DFT results

With r2SCAN+D3(BJ), we obtain for NaCsH$_{2}$O$_{2}$ in Pm a volume of the unit cell of 107.2 Å³ and a number of formula units Z of 1.